Calculated properties

| formula | symmetry | system | functional | remark | average atomic diffusion coefficient in the melt at the calculated melting point (AIMD) [10⁻⁵ cm²/s] |
|---|---|---|---|---|---|
| tetragonal Nb3B2 | #127 | temperature: melting, phases: both | ab initio molecular dynamics (r²SCAN, at a learned potential's melting point) | with its light atoms made heavier | 2.5 |